Sn7TiO16 (space group Immm) by HSE => total magnetic moment per formula unit 0.00 μB
PtPd14Rh (space group Amm2) by r²SCAN => total magnetic moment per formula unit 7.98 μB